Simulation summary

r2SCAN shifted to the HSE06 gap gives CaVSeO6 (space group P-31c) a refractive index in the long-wavelength limit of 2.04, a high-frequency relative permittivity of 4.17, a refractive index n (λ = 589 nm) of 2.13, a birefringence in the long-wavelength limit of 0.227, a Δn at 589 nm of 0.301 and a V$_d$ of 11.
r2SCAN gives MoNiIr (space group P2$_1$/m, No. 11) a Ni quadrupolar coupling magnitude of 8.27 MHz and a maximum nickel nuclear quadrupole resonance (NQR) frequency of 4.15 MHz.
PBEsol gives N$_{O}$ (next to 1 Ge and 2 Ti) in TiGeO$_4$ (space group Pmmm, No. 47) (sublattice concentration 1/24) a total spin moment per cell of 1 Bohr magnetons and a largest on-site spin moment of 0.592 Bohr magnetons.
r2SCAN predicts that Zn$_4$O$_3$S (space group I$\bar{4}$2m, No. 121) has a C$_{11}$ of 158 GPa, a C$_{12}$ of 113 GPa, a C$_{13}$ of 112 GPa, a C$_{33}$ of 147 GPa, a C$_{44}$ of 61.0 GPa and a C$_{66}$ of 61.0 GPa.
r2SCANh gives LiNbO2F2 (space group P21) a high-frequency relative permittivity of 3.49, a frequency of the lowest Γ-point optical mode of 93 cm⁻¹ and a highest zone-centre vibrational frequency including the LO shift of 929 cm⁻¹.
r2SCAN predicts that KLaSi(CN$_2$)$_4$ (space group P2$_1$2$_1$2, No. 18) has an energy above the hull (EAH) of 27 meV atom⁻¹, a cohesive energy E$_c$ of 5.83 eV atom⁻¹ and a ρ$_{calc}$ of 2.44 g/cc.
r2SCAN+U gives cobalt metaborate (CoB$_2$O$_4$) (space group C2/c, No. 15) a magnetization M of 0.00 μB/atom.
HSE06 + SOC predicts that the In$_{0.25}$Al$_{0.625}$Ga$_{0.125}$N/Ga$_{0.9375}$In$_{0.0625}$N interface, coherently strained to (0001)-oriented GaN has a calculated bandgap of the first layer of 3.343 eV and a calculated bandgap of the second layer of 2.962 eV.